Fr2Mn3Cl8 [C2/m, monoclinic]; r2SCAN+U+rVV10; mean net atomic charge of Fr from Bader analysis: 0.89 e; mean net atomic charge of Mn from Bader analysis: 1.46 e; mean net atomic charge of Cl from Bader analysis: -0.77 e
NiFe2(PO4)2 [P21]; r2SCAN+U; mean net atomic charge of Ni from Bader analysis: 1.43 e; mean net atomic charge of Fe from Bader analysis: 1.53 e; mean net atomic charge of P from Bader analysis: 3.86 e; mean net atomic charge of O from Bader analysis: -1.53 e